Simulation summary

## Ca4AgIn12 (Im-3m)
r2SCAN results
electronic DOS at the Fermi energy: 0.44 per eV per atom

## Sr2Pt2Zn3 (C2/m)
r2SCAN results
electronic DOS at the Fermi energy: 0.40 per eV per atom

## BaLa2YRu (P4/mmm)
r2SCAN results
electronic DOS at the Fermi energy: 0.97 per eV per atom

## NiSi3 (P21/m)
r2SCAN results
electronic DOS at the Fermi energy: 0.28 per eV per atom

## SrRh3B2 (P6/mmm)
r2SCAN results
electronic DOS at the Fermi energy: 0.21 per eV per atom

## MgCu2In (Fm-3m)
r2SCAN results
electronic DOS at the Fermi energy: 0.20 per eV per atom

## Ti2Ni9Ga (P4/mmm)
r2SCAN results
electronic DOS at the Fermi energy: 0.45 per eV per atom

## Pd8AlSe2 (C2/m)
r2SCAN results
electronic DOS at the Fermi energy: 0.44 per eV per atom

## Y4Ru3Pt (P4/mmm)
r2SCAN results
electronic DOS at the Fermi energy: 0.48 per eV per atom

## La4Bi2AsP (P2/m)
r2SCAN+rVV10 results
electronic DOS at the Fermi energy: 0.089 per eV per atom

## La3CoSn2 (Pnma)
r2SCAN results
electronic DOS at the Fermi energy: 0.51 per eV per atom

## Y3NiIn3Ga2 (P-62m)
r2SCAN results
electronic DOS at the Fermi energy: 0.28 per eV per atom

## ZrNiCuAl (F-43m)
r2SCAN results
electronic DOS at the Fermi energy: 0.39 per eV per atom

## Mg13Fe (C2/m)
r2SCAN results
electronic DOS at the Fermi energy: 0.40 per eV per atom

## Ag3Au13 (Amm2)
r2SCAN results
electronic DOS at the Fermi energy: 0.24 per eV per atom

## MoFeSi (F-43m)
r2SCAN results
electronic DOS at the Fermi energy: 0.037 per eV per atom

## Au3SiBi (Pmn21)
r2SCAN results
electronic DOS at the Fermi energy: 0.21 per eV per atom

## Ti6Pd5Sb (Cmmm)
r2SCAN results
electronic DOS at the Fermi energy: 0.74 per eV per atom

## Zr2IrZn (P21/m)
r2SCAN results
electronic DOS at the Fermi energy: 0.44 per eV per atom

## Ni3Ga2S2 (R-3m)
r2SCAN results
electronic DOS at the Fermi energy: 0.48 per eV per atom

## TiVZn2 (P4/mmm)
r2SCAN results
electronic DOS at the Fermi energy: 0.62 per eV per atom

## La2RhGe3 (Pmm2)
r2SCAN results
electronic DOS at the Fermi energy: 0.39 per eV per atom

## La2Pd4CuAl3 (P-4m2)
r2SCAN results
electronic DOS at the Fermi energy: 0.59 per eV per atom

## La4IrPTe2 (P2/m)
r2SCAN+rVV10 results
electronic DOS at the Fermi energy: 0.74 per eV per atom